Simulation summary

Calculations on MgZnSSe (space group P3m1) with PBEsol on HSE06 bands with spin–orbit coupling yield a hole mobility at 300 K (in the basal plane) of 30.74 cm²/(V s), a hole mobility at 300 K (along c) of 5.750 cm²/(V s), a hole mobility at 300 K (in the strained plane, on average) of 30.74 cm²/(V s) and a hole mobility at 300 K (normal to the strained plane) of 5.750 cm²/(V s).